crystal; symmetry; method; result
rubidium tin mercury telluride Rb2SnHg2Te4; C2/m; PET-OMAD-S (machine-learned potential); "volume of the conventional unit cell 629.6 Å³; number of formula units Z 2"
β-GaS; P63/mmc; PBE+D3(BJ); volume of the conventional unit cell (8 atoms) 171.8 Å³
thallium aluminum phosphide TlAlP2; R3m; DFT-PBEsol; "volume of the conventional unit cell (hexagonal axes) 281.9 Å³; number of atoms in the cell 12"
sodium bismuth titanium oxide NaBiTi2O6; C2/m; DFT-PBE; volume of the conventional unit cell (20 atoms) 315.2 Å³
Er2EuRu2Ga3; Cmcm; PBE+U; "volume of the conventional unit cell 674.9 Å³; number of formula units Z 4"
Al4PAs3; I-42m; DFT-PBE; "volume of the conventional unit cell 365.3 Å³; number of formula units Z 2; volume per atom 22.83 Å³"
half-Heusler LiMgSb; -; r2SCAN+rVV10; volume of the conventional unit cell (Z = 4) 289.1 Å³
Cr5Ru3 intermetallic; P4/mmm; DFT-PBEsol; volume of the conventional unit cell (Z = 1) 96.95 Å³